| compound | space group | theory | average volume per atom [Å³ per atom] |
|---|---|---|---|
| LiHF | C2/m | r²SCAN | 8.6 |
| trigonal Cl6 Hg1 K1 Rh1 | P-31c | r²SCAN+rVV10 | 27.1 |
| Ag2MgTe2 | R-3m | HSE06+D3 | 23.8 |
| tetragonal Ca3 Mg1 | P4/mmm | r²SCAN | 37.4 |
| tetragonal Co1 Fe2 Pt1 | P4/mmm | r²SCAN | 12.7 |
| triclinic C1 Ge11 Li1 Mn11 O36 | P1 | HSE | 11.7 |
| tetragonal Ba1 Hg1 K1 Sb1 | P4/nmm | r²SCAN | 36.8 |
| La5Ni2Al3 | Cmcm | r²SCAN | 25.6 |